| Crystal | Space group | Functional | Result |
|---|---|---|---|
| Sn3CaCs4Cl12 | Im-3m, cubic | r²SCAN+rVV10 | mean Bader basin volume (Cs) 41.5 Å³; mean Bader basin volume (Ca) 12.8 Å³; mean Bader basin volume (Sn) 20.6 Å³; mean Bader basin volume (Cl) 34.9 Å³ |
| Ru3VSi2 | P4/mmm, tetragonal | DFT-r2SCAN | mean spins with what they induce (V) 1.14 μB |